Task: estimate the r2SCAN result for indium-site cadmium (Cd<sub>In</sub>) in InGa<sub>3</sub>P<sub>3</sub>Sb [Pm, #6] (1 in every 4 substituted).
Answer: lattice constant a 7.019 Å, lattice constant b 4.027 Å, lattice constant c 7.098 Å, mean distance from the doped site to its 4 nearest neighbours 2.559 Å and change in volume per atom -0.480 %